At the r2SCAN level, SrLaMgTaO6 (space group Pc) (at 600 K) shows a κ_ph of 2.1 W/m-K, a lattice thermal conductivity κ_pure of isotopically pure material of 2.1 W/m-K, a lattice thermal conductivity at a grain size of 100 nm of 1.7 W/m-K, a lattice component of thermal diffusivity of 0.68 mm²/s, a C_V of 3.06 MJ/(m³ K) and a mode-heat-capacity-weighted average anharmonic linewidth as a percentage of frequency of 6.2.